{"formula": "monoclinic Ti2NiO5", "sg": "#15", "xc": "r2SCAN+U", "constant-volume heat capacity at 50 K [J/(mol K)]": 12.0, "constant-volume heat capacity at 100 K [J/(mol K)]": 48.8, "constant-volume heat capacity at 200 K [J/(mol K)]": 113.6, "constant-volume heat capacity at 298 K [J/(mol K)]": 148.0, "constant-volume heat capacity at 600 K [J/(mol K)]": 184.0, "constant-volume heat capacity at 1000 K [J/(mol K)]": 193.6}
{"formula": "orthorhombic VPdS2", "sg": "#72", "xc": "r2SCAN+rVV10", "distance to the convex hull [meV atom⁻¹]": 156, "crystal binding energy relative to isolated atoms [eV/atom]": 4.66, "N(EF) [per eV per atom]": 0.016, "Sommerfeld parameter γ from the bare DOS at EF [mJ/(mol K²)]": 0.16, "density [g/cc]": 4.78}
{"formula": "monoclinic PtSnCa2O6", "sg": "#12", "xc": "PET-OMAD-S (machine-learned potential)", "average linear CTE at room temperature [ppm/°C]": 9.119, "mode-averaged Grüneisen parameter at room temperature": 1.412, "isobaric heat capacity at room temperature [J/(mol K)]": 197.7, "entropy at 298.15 K [J/(mol K)]": 191.4}
{"formula": "Ba2SrAu2Al2O5", "sg": "I212121", "xc": "harmonic phonons in HSE06 (as a correction to r2SCAN's)", "upper edge divided by lower edge of the lowest-frequency gap in the HSE06 phonon spectrum (set to 1 without a gap)": 1.02, "harmonic ZPVE at the HSE06 level [meV atom⁻¹]": 52.7, "S_vib (298 K, HSE06) [J/(mol K)]": 364, "HSE06 harmonic constant-volume heat capacity CV at 298 K [J/(mol K)]": 245}
{"formula": "monoclinic Al3Zn3Ba", "sg": "#11", "xc": "r²SCAN", "distance to the convex hull [meV atom⁻¹]": 89, "crystal binding energy relative to isolated atoms [eV/atom]": 2.62, "N(EF) [per eV per atom]": 0.32, "Sommerfeld parameter γ from the bare DOS at EF [mJ/(mol K²)]": 5.25, "density [g/cc]": 4.73}
{"formula": "orthorhombic CdPt2Si", "sg": "#59", "xc": "r²SCAN", "distance to the convex hull [meV atom⁻¹]": 0.0, "crystal binding energy relative to isolated atoms [eV/atom]": 4.91, "N(EF) [per eV per atom]": 0.27, "Sommerfeld parameter γ from the bare DOS at EF [mJ/(mol K²)]": 2.60, "density [g/cc]": 12.56, "spin-orbit-corrected formation energy per atom [eV/atom]": -0.600}
{"formula": "MnFeAl", "sg": "Pnma", "xc": "r²SCAN", "distance to the convex hull [meV atom⁻¹]": 69, "crystal binding energy relative to isolated atoms [eV/atom]": 3.99, "N(EF) [per eV per atom]": 0.37, "Sommerfeld parameter γ from the bare DOS at EF [mJ/(mol K²)]": 2.64, "density [g/cc]": 5.87}
{"formula": "cubic BiRh4Sb12", "sg": "#204", "xc": "r²SCAN", "distance to the convex hull [meV atom⁻¹]": 87, "crystal binding energy relative to isolated atoms [eV/atom]": 3.54, "N(EF) [per eV per atom]": 0.26, "Sommerfeld parameter γ from the bare DOS at EF [mJ/(mol K²)]": 10.5, "density [g/cc]": 8.38, "spin-orbit-corrected formation energy per atom [eV/atom]": -0.346}
{"formula": "orthorhombic Ga9Co3Nd2", "sg": "#63", "xc": "r²SCAN", "distance to the convex hull [meV atom⁻¹]": 30, "N(EF) [per eV per atom]": 0.40, "Sommerfeld parameter γ from the bare DOS at EF [mJ/(mol K²)]": 13.2, "density [g/cc]": 8.09}
{"formula": "tetragonal Pd3RhTi4", "sg": "#123", "xc": "r²SCAN", "distance to the convex hull [meV atom⁻¹]": 31, "crystal binding energy relative to isolated atoms [eV/atom]": 5.16, "N(EF) [per eV per atom]": 0.85, "Sommerfeld parameter γ from the bare DOS at EF [mJ/(mol K²)]": 16.08, "density [g/cc]": 8.33}
{"formula": "orthorhombic In4Au2Eu", "sg": "#62", "xc": "r²SCAN", "distance to the convex hull [meV atom⁻¹]": 0.0, "crystal binding energy relative to isolated atoms [eV/atom]": 3.18, "N(EF) [per eV per atom]": 0.41, "Sommerfeld parameter γ from the bare DOS at EF [mJ/(mol K²)]": 6.65, "density [g/cc]": 10.21, "spin-orbit-corrected formation energy per atom [eV/atom]": -0.540}
{"formula": "orthorhombic AcLa2Sb3", "sg": "#71", "xc": "r2SCAN+rVV10", "distance to the convex hull [meV atom⁻¹]": 9, "crystal binding energy relative to isolated atoms [eV/atom]": 4.95, "N(EF) [per eV per atom]": 0.05, "Sommerfeld parameter γ from the bare DOS at EF [mJ/(mol K²)]": 0.78, "density [g/cc]": 6.66, "spin-orbit-corrected formation energy per atom [eV/atom]": -1.510}
{"formula": "orthorhombic Co4Hf3Si4", "sg": "#71", "xc": "r2SCAN, quasi-harmonic to first order, at constant pressure, with the electrons' part, if any", "heat capacity at constant pressure at room temperature (r2SCAN) [J/(mol K)]": 249}
{"formula": "cubic InRhRuHf", "sg": "#216", "xc": "PBEsol+DMFT", "electronic specific heat coefficient Cel/T [mJ/(mol K²)]": 1.120}
{"formula": "SrIr2P2", "sg": "C2/c", "xc": "r²SCAN", "distance to the convex hull [meV atom⁻¹]": 67, "crystal binding energy relative to isolated atoms [eV/atom]": 5.53, "N(EF) [per eV per atom]": 0.25, "Sommerfeld parameter γ from the bare DOS at EF [mJ/(mol K²)]": 3.00, "density [g/cc]": 9.16, "spin-orbit-corrected formation energy per atom [eV/atom]": -0.956}
{"formula": "monoclinic Ti4GeSb7", "sg": "#6", "xc": "r²SCAN", "distance to the convex hull [meV atom⁻¹]": 51, "crystal binding energy relative to isolated atoms [eV/atom]": 3.74, "N(EF) [per eV per atom]": 0.36, "Sommerfeld parameter γ from the bare DOS at EF [mJ/(mol K²)]": 10.1, "density [g/cc]": 7.29, "spin-orbit-corrected formation energy per atom [eV/atom]": -0.372}
{"formula": "monoclinic Ge2AsTe6", "sg": "#15", "xc": "r2SCAN+rVV10", "distance to the convex hull [meV atom⁻¹]": 96, "crystal binding energy relative to isolated atoms [eV/atom]": 2.85, "N(EF) [per eV per atom]": 0.42, "Sommerfeld parameter γ from the bare DOS at EF [mJ/(mol K²)]": 9.00, "density [g/cc]": 6.40, "spin-orbit-corrected formation energy per atom [eV/atom]": 0.059}
{"formula": "Cu3AuIn8", "sg": "Pm-3m", "xc": "r²SCAN", "isobaric heat capacity at room temperature [J/(mol K)]": 304.7, "entropy at 298.15 K [J/(mol K)]": 519.4}
{"formula": "L12 Ni3Ge", "xc": "a learned potential, harmonic, on a structure that the potential relaxed and DFT didn't", "ω_upper/ω_lower of the lowest phonon gap (MLIP, 1 if none)": 1, "ZPE (MLIP) [meV atom⁻¹]": 36.5, "vibrational entropy at 298 K from a machine-learning potential [J/(mol K)]": 114.8}
{"formula": "Pd3Sn with aluminum occupying 1 out of 5 tin sites", "xc": "r²SCAN", "volume change on formation from the elements [%]": -10.15, "heat of formation [eV/atom]": -0.5481, "energy relative to the lowest-energy decomposition products [eV/atom]": 0.0162}
{"formula": "Ba2LuRuO6", "sg": "Fm-3m", "xc": "r²SCAN", "S_vib at 50 K [J/(mol K)]": 20, "S_vib at 100 K [J/(mol K)]": 72, "S_vib at 200 K [J/(mol K)]": 169, "S_vib at 298 K [J/(mol K)]": 245, "S_vib at 600 K [J/(mol K)]": 401, "S_vib at 1000 K [J/(mol K)]": 525}
{"formula": "tetragonal ZnSc2Y6", "sg": "#136", "xc": "r²SCAN", "distance to the convex hull [meV atom⁻¹]": 100, "crystal binding energy relative to isolated atoms [eV/atom]": 3.80, "N(EF) [per eV per atom]": 1.16, "Sommerfeld parameter γ from the bare DOS at EF [mJ/(mol K²)]": 24.66, "density [g/cc]": 4.34}
{"formula": "orthorhombic Bi4Pd3NiZr4", "sg": "#42", "xc": "PBEsol+DMFT", "electronic specific heat coefficient Cel/T [mJ/(mol K²)]": 23.22}
{"formula": "monoclinic Mg3BaGeN4", "sg": "#8", "xc": "r²SCAN", "S_vib at 50 K [J/(mol K)]": 9.9, "S_vib at 100 K [J/(mol K)]": 39.6, "S_vib at 200 K [J/(mol K)]": 107.1, "S_vib at 298 K [J/(mol K)]": 168.3, "S_vib at 600 K [J/(mol K)]": 303.3, "S_vib at 1000 K [J/(mol K)]": 413.1}